1. Ga3LaSr (Cmcm): r2SCAN plasma frequency 2.64 eV, rms Fermi velocity 3.70 ×10⁵ m/s, resistivity times mean free path 27.9 ×10⁻¹⁶ Ω m², lowest plasma frequency 1.18 eV, highest plasma frequency 3.29 eV, resistivity times mean free path along best axis 18.2 ×10⁻¹⁶ Ω m²
2. Al3IrSc3Si2 (P-62m): r2SCAN plasma frequency 2.83 eV, rms Fermi velocity 4.36 ×10⁵ m/s, resistivity times mean free path 28.3 ×10⁻¹⁶ Ω m², lowest plasma frequency 2.76 eV, highest plasma frequency 2.96 eV, resistivity times mean free path along best axis 21.6 ×10⁻¹⁶ Ω m²
3. V5Mo2Rh (I4/mmm): r2SCAN plasma frequency 4.97 eV, rms Fermi velocity 4.93 ×10⁵ m/s, resistivity times mean free path 10.5 ×10⁻¹⁶ Ω m², lowest plasma frequency 4.94 eV, highest plasma frequency 4.98 eV, resistivity times mean free path along best axis 10.4 ×10⁻¹⁶ Ω m²
4. WNb4Ta3 (P4/mmm): r2SCAN plasma frequency 7.74 eV, rms Fermi velocity 5.87 ×10⁵ m/s, resistivity times mean free path 5.10 ×10⁻¹⁶ Ω m², lowest plasma frequency 7.58 eV, highest plasma frequency 8.05 eV, resistivity times mean free path along best axis 4.99 ×10⁻¹⁶ Ω m²
5. GaPtSb (F-43m): r2SCAN plasma frequency 5.69 eV, rms Fermi velocity 9.10 ×10⁵ m/s, resistivity times mean free path 14.3 ×10⁻¹⁶ Ω m²
6. manganese distannide (MnSn2) (Fddd): r2SCAN plasma frequency 3.72 eV, rms Fermi velocity 4.86 ×10⁵ m/s, resistivity times mean free path 19.0 ×10⁻¹⁶ Ω m², lowest plasma frequency 2.85 eV, highest plasma frequency 4.19 eV, resistivity times mean free path along best axis 15.3 ×10⁻¹⁶ Ω m²
7. CaAu6Al3 (P1): r2SCAN plasma frequency 4.35 eV, rms Fermi velocity 6.40 ×10⁵ m/s, resistivity times mean free path 17.8 ×10⁻¹⁶ Ω m², lowest plasma frequency 4.16 eV, highest plasma frequency 4.62 eV, resistivity times mean free path along best axis 16.9 ×10⁻¹⁶ Ω m²
8. AlPdNi4P (P4/mmm): r2SCAN plasma frequency 3.17 eV, rms Fermi velocity 5.43 ×10⁵ m/s, resistivity times mean free path 28.4 ×10⁻¹⁶ Ω m², lowest plasma frequency 2.96 eV, highest plasma frequency 3.56 eV, resistivity times mean free path along best axis 21.5 ×10⁻¹⁶ Ω m²
9. In12Ag7Sr2 (P-6): r2SCAN plasma frequency 3.86 eV, rms Fermi velocity 6.02 ×10⁵ m/s, resistivity times mean free path 21.4 ×10⁻¹⁶ Ω m², lowest plasma frequency 3.32 eV, highest plasma frequency 4.76 eV, resistivity times mean free path along best axis 14.9 ×10⁻¹⁶ Ω m²
10. Pt8Cu2Al (C2/m): r2SCAN plasma frequency 3.22 eV, rms Fermi velocity 2.90 ×10⁵ m/s, resistivity times mean free path 16.2 ×10⁻¹⁶ Ω m², lowest plasma frequency 3.10 eV, highest plasma frequency 3.28 eV, resistivity times mean free path along best axis 13.7 ×10⁻¹⁶ Ω m²
11. Ta2YbB6 (P6/mmm): r2SCAN plasma frequency 2.98 eV, rms Fermi velocity 3.49 ×10⁵ m/s, resistivity times mean free path 22.7 ×10⁻¹⁶ Ω m², lowest plasma frequency 2.45 eV, highest plasma frequency 3.21 eV, resistivity times mean free path along best axis 20.3 ×10⁻¹⁶ Ω m²
12. SnRh6Mn5 (Immm): r2SCAN plasma frequency 3.10 eV, rms Fermi velocity 3.61 ×10⁵ m/s, resistivity times mean free path 20.4 ×10⁻¹⁶ Ω m², lowest plasma frequency 1.80 eV, highest plasma frequency 3.85 eV, resistivity times mean free path along best axis 14.8 ×10⁻¹⁶ Ω m²
13. Ti4CON2 (P2/m): r2SCAN plasma frequency 5.02 eV, rms Fermi velocity 5.03 ×10⁵ m/s, resistivity times mean free path 10.4 ×10⁻¹⁶ Ω m², lowest plasma frequency 3.96 eV, highest plasma frequency 5.79 eV, resistivity times mean free path along best axis 8.20 ×10⁻¹⁶ Ω m²
14. Al8Ag3Ba3 (Immm): r2SCAN plasma frequency 2.90 eV, rms Fermi velocity 5.07 ×10⁵ m/s, resistivity times mean free path 31.2 ×10⁻¹⁶ Ω m², lowest plasma frequency 2.83 eV, highest plasma frequency 3.02 eV, resistivity times mean free path along best axis 27.8 ×10⁻¹⁶ Ω m²
15. Bi2PdSr2 (C2/m): r²SCAN+rVV10 plasma frequency 2.61 eV, rms Fermi velocity 3.65 ×10⁵ m/s, resistivity times mean free path 30.6 ×10⁻¹⁶ Ω m², lowest plasma frequency 1.99 eV, highest plasma frequency 2.88 eV, resistivity times mean free path along best axis 25.4 ×10⁻¹⁶ Ω m²
16. SrCa3Pd8 (R3m): r2SCAN plasma frequency 3.27 eV, rms Fermi velocity 3.78 ×10⁵ m/s, resistivity times mean free path 19.7 ×10⁻¹⁶ Ω m², lowest plasma frequency 3.21 eV, highest plasma frequency 3.30 eV, resistivity times mean free path along best axis 19.5 ×10⁻¹⁶ Ω m²
17. Al3Cu2Hf3 (Cmcm): r2SCAN plasma frequency 3.18 eV, rms Fermi velocity 3.24 ×10⁵ m/s, resistivity times mean free path 17.0 ×10⁻¹⁶ Ω m², lowest plasma frequency 2.95 eV, highest plasma frequency 3.32 eV, resistivity times mean free path along best axis 15.3 ×10⁻¹⁶ Ω m²
18. Pt2Pd3Rh2 (P-1): r2SCAN plasma frequency 5.23 eV, rms Fermi velocity 3.70 ×10⁵ m/s, resistivity times mean free path 7.77 ×10⁻¹⁶ Ω m², lowest plasma frequency 4.81 eV, highest plasma frequency 5.58 eV, resistivity times mean free path along best axis 6.95 ×10⁻¹⁶ Ω m²
19. Ag2PtMg3 (P-3m1): r2SCAN plasma frequency 7.18 eV, rms Fermi velocity 10.8 ×10⁵ m/s, resistivity times mean free path 10.6 ×10⁻¹⁶ Ω m², lowest plasma frequency 7.04 eV, highest plasma frequency 7.25 eV, resistivity times mean free path along best axis 10.3 ×10⁻¹⁶ Ω m²
20. RhNb8Ta2 (C2/m): r2SCAN plasma frequency 4.88 eV, rms Fermi velocity 4.07 ×10⁵ m/s, resistivity times mean free path 9.15 ×10⁻¹⁶ Ω m², lowest plasma frequency 4.54 eV, highest plasma frequency 5.31 eV, resistivity times mean free path along best axis 7.90 ×10⁻¹⁶ Ω m²
21. MoTiC2 (R-3m): r2SCAN plasma frequency 5.12 eV, rms Fermi velocity 5.69 ×10⁵ m/s, resistivity times mean free path 10.9 ×10⁻¹⁶ Ω m², lowest plasma frequency 4.31 eV, highest plasma frequency 5.48 eV, resistivity times mean free path along best axis 9.48 ×10⁻¹⁶ Ω m²
22. Sn8IrLa4 (Pmm2): r2SCAN plasma frequency 3.08 eV, rms Fermi velocity 4.56 ×10⁵ m/s, resistivity times mean free path 25.2 ×10⁻¹⁶ Ω m², lowest plasma frequency 1.38 eV, highest plasma frequency 3.86 eV, resistivity times mean free path along best axis 16.3 ×10⁻¹⁶ Ω m²
23. Ba2Mg3In5 (Ibam): r2SCAN plasma frequency 3.08 eV, rms Fermi velocity 5.57 ×10⁵ m/s, resistivity times mean free path 31.0 ×10⁻¹⁶ Ω m², lowest plasma frequency 2.95 eV, highest plasma frequency 3.24 eV, resistivity times mean free path along best axis 29.0 ×10⁻¹⁶ Ω m²
24. YIr3Cu2 (P6/mmm): r2SCAN plasma frequency 3.24 eV, rms Fermi velocity 3.41 ×10⁵ m/s, resistivity times mean free path 17.5 ×10⁻¹⁶ Ω m², lowest plasma frequency 3.08 eV, highest plasma frequency 3.31 eV, resistivity times mean free path along best axis 16.8 ×10⁻¹⁶ Ω m²
25. Pd5Bi4 (C2/m): r2SCAN plasma frequency 4.47 eV, rms Fermi velocity 5.90 ×10⁵ m/s, resistivity times mean free path 15.3 ×10⁻¹⁶ Ω m², lowest plasma frequency 3.80 eV, highest plasma frequency 4.97 eV, resistivity times mean free path along best axis 12.5 ×10⁻¹⁶ Ω m²
26. SnAu4CuMg2 (R-3m): r2SCAN plasma frequency 7.05 eV, rms Fermi velocity 11.3 ×10⁵ m/s, resistivity times mean free path 11.5 ×10⁻¹⁶ Ω m², lowest plasma frequency 6.88 eV, highest plasma frequency 7.13 eV, resistivity times mean free path along best axis 11.2 ×10⁻¹⁶ Ω m²
27. Y4RhPd2 (R-3m): r2SCAN plasma frequency 3.82 eV, rms Fermi velocity 5.02 ×10⁵ m/s, resistivity times mean free path 17.6 ×10⁻¹⁶ Ω m², lowest plasma frequency 3.58 eV, highest plasma frequency 3.94 eV, resistivity times mean free path along best axis 16.8 ×10⁻¹⁶ Ω m²
28. SnPt7Si2 (I4/mmm): r2SCAN plasma frequency 4.64 eV, rms Fermi velocity 6.46 ×10⁵ m/s, resistivity times mean free path 15.8 ×10⁻¹⁶ Ω m², lowest plasma frequency 4.46 eV, highest plasma frequency 4.98 eV, resistivity times mean free path along best axis 11.9 ×10⁻¹⁶ Ω m²
29. RhNbAs (Pnma): r2SCAN plasma frequency 2.78 eV, rms Fermi velocity 2.74 ×10⁵ m/s, resistivity times mean free path 18.6 ×10⁻¹⁶ Ω m², lowest plasma frequency 2.66 eV, highest plasma frequency 2.96 eV, resistivity times mean free path along best axis 16.7 ×10⁻¹⁶ Ω m²
30. Zn2TiY (P4/mmm): r2SCAN plasma frequency 2.90 eV, rms Fermi velocity 3.76 ×10⁵ m/s, resistivity times mean free path 22.9 ×10⁻¹⁶ Ω m², lowest plasma frequency 2.23 eV, highest plasma frequency 3.19 eV, resistivity times mean free path along best axis 19.8 ×10⁻¹⁶ Ω m²
31. Ir3MnNp2 (R-3m): r2SCAN plasma frequency 3.48 eV, rms Fermi velocity 3.02 ×10⁵ m/s, resistivity times mean free path 13.4 ×10⁻¹⁶ Ω m², lowest plasma frequency 3.33 eV, highest plasma frequency 3.55 eV, resistivity times mean free path along best axis 12.9 ×10⁻¹⁶ Ω m²
32. AlGa3IrCa (Pmma): r2SCAN plasma frequency 3.80 eV, rms Fermi velocity 7.05 ×10⁵ m/s, resistivity times mean free path 25.6 ×10⁻¹⁶ Ω m², lowest plasma frequency 3.07 eV, highest plasma frequency 4.67 eV, resistivity times mean free path along best axis 17.7 ×10⁻¹⁶ Ω m²